PET-OMat-S+D3(BJ) (machine-learned potential) run on trigonal Ge1 S3 Se3 Sn2 (P3m1, trigonal) finished: volume of the unit cell = 207.3 Å³, number of atoms in the cell = 9
r2SCAN meta-GGA run on Cu5Zn2Sc2S8 (Pm) finished: volume of the unit cell = 304.3 Å³, number of formula units Z = 1
MACE-MPA-0 (machine-learned potential) run on rhombohedral cesium strontium bromide (CsSrBr₃) (R3c, rhombohedral) (remark: doubtful) finished: unit-cell volume (hexagonal axes, Z = 6) = 1274 Å³, volume per atom = 42.45 Å³
DFT (PBEsol) run on rhombohedral Br6 Ca1 Pt1 (R3̄, rhombohedral) finished: unit cell volume (hexagonal axes, Z = 3) = 670.7 Å³
HSE06+D3 run on rhombohedral C2 Cs2 Mg1 O6 (R3̄m, rhombohedral) finished: volume of the unit cell (hexagonal axes) = 490.7 Å³, number of atoms in the cell = 33
DFT (PBE) run on hexagonal Ba1 Ca1 Pb1 (P6₃/mmc, hexagonal) finished: volume of the unit cell (6 atoms) = 232.8 Å³, volume per atom = 38.80 Å³
PET-MAD-S 1.6 (machine-learned potential) run on rhombohedral F6 Rb3 Sb1 (R3, rhombohedral) finished: unit cell volume (hexagonal axes) = 616.3 Å³, number of atoms in the cell = 30
r²SCAN+rVV10 run on hexagonal As1 Fe3 Ni3 Sb2 (P6̄, hexagonal) (remark: not the ground state) finished: cell volume V = 131.4 Å³, number of atoms in the cell = 9, volume per atom = 14.60 Å³
SevenNet-0 (machine-learned potential) run on trigonal Al3 Ge1 Nb1 O14 Si1 Sr3 (P3, trigonal) finished: unit cell volume (23 atoms) = 309.3 Å³, volume per atom = 13.45 Å³
r2SCAN meta-GGA run on Sr2PbO4-type cadmium orthostannate finished: conventional cell volume (Z = 2) = 177.6 Å³, volume per atom = 12.68 Å³
PBE+D3(BJ) run on trigonal Ga1 In1 S1 Se1 (P3m1, trigonal) finished: unit cell volume (8 atoms) = 202.0 Å³
HSE06 hybrid DFT run on SrAuGe3 (I4mm) finished: volume of the unit cell = 216.8 Å³, number of formula units Z = 2
HSE06 hybrid DFT run on tetragonal Al4 Sr1 (I4/mmm, tetragonal) finished: conventional cell volume = 221.0 Å³, number of atoms in the cell = 10
DFT (PBEsol) run on tetragonal Ir3 Pd5 (P4/mmm, tetragonal) finished: volume of the unit cell (8 atoms) = 114.6 Å³, volume per atom = 14.32 Å³
HISS run on monoclinic Ag7 Au1 (C2/m, monoclinic) finished: cell volume V (Z = 2) = 283.1 Å³, volume per atom = 17.69 Å³
r2SCAN meta-GGA run on monoclinic Ba4 Ga3 Pt2 (C2/m, monoclinic) finished: unit cell volume (Z = 2) = 541.8 Å³
r2SCAN meta-GGA run on KErTe2 (R-3m) finished: cell volume (hexagonal axes) = 420.2 Å³, number of formula units Z = 3
PET-OMat-S (machine-learned potential) run on monoclinic Cd1 Hg1 S3 Te2 Zn3 (Cm, monoclinic) finished: unit-cell volume (20 atoms) = 519.9 Å³
HSE06 hybrid DFT run on triclinic B4 Ca3 La2 O20 Si4 (P1̄, triclinic) finished: cell volume V (33 atoms) = 373.2 Å³
PET-OMAD-S (machine-learned potential) run on rhombohedral S3 Si1 Sn1 (R3c, rhombohedral) finished: unit-cell volume (hexagonal axes, Z = 6) = 774.1 Å³
HSE06 hybrid DFT run on tetragonal Hf1 Li1 N1 O1 (P4/mmm, tetragonal) finished: unit-cell volume (4 atoms) = 40.92 Å³
r²SCAN+U run on triclinic Ba1 Cl6 Ni2 (P1̄, triclinic) finished: volume of the unit cell = 474.1 Å³, number of formula units Z = 2, volume per atom = 26.34 Å³
PET-OMAD-S (machine-learned potential) run on tetragonal Mo1 Ni8 W1 (P4/m, tetragonal) finished: unit cell volume = 112.7 Å³, number of atoms in the cell = 10
r2SCAN meta-GGA run on monoclinic Al1 B1 Ba1 O4 (Cm, monoclinic) finished: cell volume V = 189.6 Å³, number of atoms in the cell = 14
r2SCAN meta-GGA run on orthorhombic Mg1 O4 Si1 Zn1 (Pnma, orthorhombic) finished: conventional cell volume = 291.5 Å³, number of formula units Z = 4
r2SCAN meta-GGA run on orthorhombic Co3 Ge2 (Pmma, orthorhombic) finished: cell volume = 125.0 Å³, number of formula units Z = 2
EAM (force field) run on trigonal Ag2 Mg1 Pd3 (P3̄m1, trigonal) finished: cell volume V = 100.1 Å³, number of atoms in the cell = 6
HSE06 hybrid DFT run on orthorhombic Hf1 Ir1 Ru1 Sc1 (Imm2, orthorhombic) finished: cell volume V (Z = 2) = 133.6 Å³
r2SCAN meta-GGA run on monoclinic Ge4 Si1 Sn3 (Cm, monoclinic) finished: unit cell volume = 431.8 Å³, number of formula units Z = 2
PET-OMAD-S (machine-learned potential) run on orthorhombic Bi2 Ca1 (Cmcm, orthorhombic) finished: unit cell volume (12 atoms) = 357.3 Å³
HSE06 hybrid DFT run on hexagonal Cu1 Ga5 Sc3 (P6̄2m, hexagonal) finished: unit-cell volume (Z = 1) = 154.8 Å³
r2SCAN meta-GGA run on tetragonal Cu2 O4 Si1 (I4₁/amd, tetragonal) finished: volume of the conventional unit cell = 294.6 Å³, number of formula units Z = 4